Computed values

Within r2SCAN meta-GGA, HfTiO<sub>4</sub> (P-1, no. 2) is found to have a root-mean-square displacement of Hf along one axis at 0 K of 0.028 Å, a root-mean-square displacement of Ti along one axis at 0 K of 0.038 Å and a root-mean-square displacement of O along one axis at 0 K of 0.054 Å.